DFT-LDA run on Ba₂SH₂ [P3̄m1], at p = 3 GPa finished: volume = 23 Å³/atom
r²SCAN+rVV10 run on NbHTeS [R3m] finished: volume = 18 Å³/atom
r²SCAN+rVV10 run on SrKSb [P4/nmm] finished: volume = 43 Å³/atom
PET-OMAD-S (machine-learned potential) run on KTaN2 [Fd-3m] finished: volume = 22 Å³/atom
r²SCAN+rVV10 run on silicon nitride imide [P6₃/m] finished: volume = 12 Å³/atom
Stillinger-Weber (force field) run on Zn₃Hg₃CdS₇ [R3m] finished: volume = 23 Å³/atom
r²SCAN+U run on V₂Ba₂O₅ [P4/mmm] finished: volume = 14 Å³/atom
r2SCAN meta-GGA run on Cu₃Ni₇ [C2/m] finished: volume = 11 Å³/atom